First-principles data

Ta5W4Mo in No. 123
functional: DFT (PBEsol)
cell volume: 164.6 Å³
number of formula units Z: 1

ScHfP2 in No. 12
functional: vdW-DF3-opt2
unit cell volume: 144.0 Å³
number of formula units Z: 2

Si7Sn in No. 121
functional: DFT-LDA
cell volume: 337.7 Å³
number of atoms in the cell: 16
volume per atom: 21.10 Å³

Rb2SrTi2O6 in No. 139
functional: r2SCAN meta-GGA
unit cell volume (Z = 2): 336.4 Å³

TlInS2-III in No. 194
functional: r2SCAN meta-GGA
conventional cell volume (8 atoms): 193.3 Å³
volume per atom: 24.16 Å³

KTbPdO3 in No. 12
functional: HSE06 hybrid DFT
volume of the conventional unit cell: 358.6 Å³
number of atoms in the cell: 24

HfTi2Ta2N5 in No. 166
functional: PET-OMat-S (machine-learned potential)
unit cell volume (hexagonal axes): 315.1 Å³
number of atoms in the cell: 30

Y2CuZnAs2O2 in P-4m2
functional: MACE-MPA-0 (machine-learned potential)
unit-cell volume (Z = 1): 133.8 Å³

Ni2AuSe4 in No. 2
functional: r2SCAN meta-GGA
unit cell volume: 152.8 Å³
number of atoms in the cell: 7

Cu2AlGaO4 in No. 164
functional: PBE+U
unit cell volume: 87.07 Å³
number of formula units Z: 1
volume per atom: 10.88 Å³

Sc4Co3 in No. 166
functional: r2SCAN meta-GGA
volume of the unit cell (hexagonal axes, 21 atoms): 360.6 Å³

Co2FeSe4 in No. 12
functional: r2SCAN meta-GGA
cell volume: 244.2 Å³
number of atoms in the cell: 14